Simulation summary

r²SCAN+rVV10 run on LaScO3(100)/SrRuO3(100) (remark: an idealized interface; this method failed its lab check) finished: high-frequency (clamped-ion) inverse interface capacitance = 2.0 m²/F, added EOT (electronic response only) = 0.7 Å
r²SCAN+rVV10 run on Ba2ScAg3Sb4 (space group P-4m2) finished: ωp = 3.58 eV, vF,rms = 5.48 ×10⁵ m/s, bulk resistivity × electron mean free path = 29.5 ×10⁻¹⁶ Ω m², plasma frequency along the direction where it is lowest = 0.87 eV, maximum plasma energy ħω_p = 4.34 eV, ρλ product along the best axis = 21.1 ×10⁻¹⁶ Ω m²
r2SCAN run on Ag1 F1(0001) surface (space group P63/mmc), a half-occupied layer of F termination above Ag, from the bulk band edges finished: E_vac − E_VBM = 7.29 eV
r2SCAN run on O1 Pb1 Zr3 (space group Cmcm) finished: ΔHf = -1.26 eV atom⁻¹